Computed values

Ti3Nb2Fe4CuAs5 (space group I-4m2)
functional: DFT-r2SCAN
shear modulus: 90 GPa
Young's modulus: 230 GPa

CI4 (carbon tetraiodide) (space group C2/c)
functional: PET-OMat-S+D3(BJ) (machine-learned potential)
volume: 37 Å³/atom

(2-1-12)-oriented GaGeO3 surface (space group P-31m)
functional: DFT-r2SCAN
surface energy: 1.2 J/m2

MgYAlGe2 (space group P3m1)
functional: DFT-r2SCAN
remark: doubtful
Drude plasma energy (along c): 1.323 eV
resistivity times mean free path, ρλ (along c): 156.6 10⁻¹⁶ Ω m²

Ag3TeSe3Cl (space group R3m)
functional: r2SCAN+rVV10
field gradient Vzz (Cl): -6.38 ×10²¹ V/m²
field gradient's asymmetry (Cl): 0.00
quadrupole coupling size (Cl): 12.6 MHz
highest NQR line (Cl): 6.30 MHz

MgCoIn4 (space group I4/mcm)
functional: DFT-r2SCAN
states at the Fermi level per eV per atom of its element (Co 3d): 1.04
states at the Fermi level per eV per atom of its element (In 5s): 0.068
states at the Fermi level per eV per atom of its element (In 5p): 0.38

C4H6O7Sr (space group P2_1)
functional: r2SCAN and r2SCAN+rVV10
highest polar longitudinal frequency: 3764 cm-1

EuIBr (space group Pnma)
functional: r2SCAN+rVV10
electron density of states mass: 0.32 m_e
effective density of conduction states at 300 K: 4.5e+18 per cm³
distance to the next conduction band of its spin: 0.61 eV
distance to the conduction bottom of the other spin: 0.44 eV
hole density of states mass: 43 m_e
effective density of valence states at 300 K: 7.1e+21 per cm³